Calculated properties

Calculations on SiSe2 [Ibam] (+0.75% uniaxial strain along [100]) with r2SCAN+rVV10 yield a direction-averaged hole mass m<sub>h</sub> (harmonic mean) of 1.483 m_0. Calculations on an isolated sheet of W<sub>2</sub>S<sub>3</sub>Te [C2/m] (3 monolayers) with r2SCAN+SOC yield a direction-averaged hole mass m<sub>h</sub> (harmonic mean) of 0.714 m_0. Calculations on Ca<sub>2</sub>LaTaO<sub>6</sub> [R-3] with r2SCAN+D3(BJ)-ATM yield a direction-averaged hole mass m<sub>h</sub> (harmonic mean) of 2.831 m_0. With WC, we obtain for K<sub>2</sub>Ag<sub>3</sub>Br<sub>5</sub> [C2/m] (remark: doubtful) a direction-averaged hole mass m<sub>h</sub> (harmonic mean) of 1.732 m_0. With PBEsol, we obtain for KSrHgP [F-43m] a direction-averaged hole mass m<sub>h</sub> (harmonic mean) of 0.295 m_0, a Voigt–Reuss–Hill shear modulus of 20.78 GPa, a Young's modulus (Voigt–Reuss–Hill average) of 51.86 GPa, an elastic constant C<sub>11</sub> of 62.25 GPa and an elastic constant C<sub>12</sub> of 20.25 GPa. With mBJ, we obtain for ZrSnSi<sub>2</sub>O<sub>8</sub> [I-4] ((001) biaxial strain, ε = -1.5%) (remark: doubtful) a direction-averaged hole mass m<sub>h</sub> (harmonic mean) of 2.078 m_0. Calculations on Al4As3Sb [R3m] (+1% uniaxial strain along [0001]) with PBEsol yield a direction-averaged hole mass m<sub>h</sub> (harmonic mean) of 0.246 m_0, an energy relative to the unstrained structure of 0.847 meV/atom and a uniaxial normal stress (compression negative) of 1.146 GPa. With LAK, we obtain for KTlAu<sub>2</sub>I<sub>4</sub> [I222] a direction-averaged hole mass m<sub>h</sub> (harmonic mean) of 1.501 m_0.